Compound  Symmetry  Theory  Constant-volume heat capacity (Cv, 50 K) [J/(mol K)]  Constant-volume heat capacity (Cv, 100 K) [J/(mol K)]  Constant-volume heat capacity (Cv, 200 K) [J/(mol K)]  Constant-volume heat capacity (Cv, 298 K) [J/(mol K)]  Constant-volume heat capacity (Cv, 600 K) [J/(mol K)]  Constant-volume heat capacity (Cv, 1000 K) [J/(mol K)]
NbIrSi  Pnma  r²SCAN  14.1  36.6  58.2  66.0  72.3  74.1
Mg7FeSi4O16  P-1  r2SCAN+U  28  137  350  473  619  666